DFT results

formula  space group  functional  result
ordered Hf₀.₅Ti₀.₅Ir₂Zn  I4̄m2, No. 119  PET-OMat-S (machine-learned potential)  unit cell volume 483.7 Å³; number of atoms in the cell 32; volume per atom 15.12 Å³
HfSn₂S₂Se₄  P3m1, No. 156  r2SCAN+rVV10  conventional cell volume (Z = 1) 224.6 Å³
CsScI4  I-4  r2SCAN+rVV10  cell volume V 548.8 Å³; number of atoms in the cell 12
Co₂Pd  I4/mmm, No. 139  DFT-r2SCAN  unit cell volume (6 atoms) 73.98 Å³; volume per atom 12.33 Å³
KInAs  C2/m, No. 12  DFT-r2SCAN  unit cell volume (Z = 4) 374.6 Å³
Nb₂PtPd₃  Pmm2, No. 25  PET-OMAD-S (machine-learned potential)  unit cell volume 91.97 Å³; number of formula units Z 1
Ga₅Al₃Sb₆As₂  Cm, No. 8  PET-OMat-S (machine-learned potential)  unit cell volume 907.0 Å³; number of formula units Z 2
InGeSb  R3m  DFT-PBEsol  unit cell volume (hexagonal axes) 458.7 Å³; number of formula units Z 6; volume per atom 25.48 Å³
CaPb  P4/mmm  SCAN  cell volume (2 atoms) 58.56 Å³
AgZn₂GaSe₄  I4̄2m, No. 121  DFT-HSE06  cell volume (Z = 2) 385.7 Å³; volume per atom 24.10 Å³
GaGe₁₁  Cm, No. 8  DFT-PBEsol  cell volume 439.5 Å³; number of atoms in the cell 24
Sc₄ZnAl₃  R3̄m, No. 166  DFT-r2SCAN  conventional cell volume (hexagonal axes) 457.0 Å³; number of formula units Z 3
IrAl₃  R3̄m, No. 166  PET-OMAD-S (machine-learned potential)  conventional cell volume (hexagonal axes, 12 atoms) 182.3 Å³; volume per atom 15.19 Å³
CuI  P3m1  MACE-MPA-0+D3(BJ) (machine-learned potential)  unit cell volume (Z = 6) 303.6 Å³; volume per atom 25.30 Å³
V₄As₃  Cmcm, No. 63  DFT-PBEsol  unit-cell volume (Z = 8) 800.2 Å³
CaBiAsO₆  P312, No. 149  MACE-MPA-0 (machine-learned potential)  volume of the unit cell 122.6 Å³; number of atoms in the cell 9; volume per atom 13.62 Å³
Ti₃Ir₂Pt  P4/mmm, No. 123  revTPSS  unit cell volume 88.98 Å³; number of formula units Z 1; volume per atom 14.83 Å³
Hg2Zn3Te5  P-6m2  r2SCAN+rVV10  volume of the conventional unit cell 310.4 Å³; number of formula units Z 1
spinel CoRh₂O₄  -  r2SCAN+U  unit cell volume (Z = 8) 620.5 Å³; volume per atom 11.08 Å³
CsKLi2Te2  P4mm  vdW-DF2  cell volume V 212.2 Å³; number of atoms in the cell 6
BaAgSn  P63/mmc  DFT-PBEsol  unit cell volume (Z = 2) 188.0 Å³
ordered ZnTe₀.₂₅S₀.₇₅  P6₃mc, No. 186  DFT-PBEsol  unit cell volume (16 atoms) 339.1 Å³
ZnS₂C₂Se₆F₆  R3̄, No. 148  rev-vdW-DF2  unit-cell volume (hexagonal axes, Z = 3) 1025 Å³
SeOBr₂  Pmn2₁, No. 31  r2SCAN+D4  cell volume (8 atoms) 220.0 Å³; volume per atom 27.50 Å³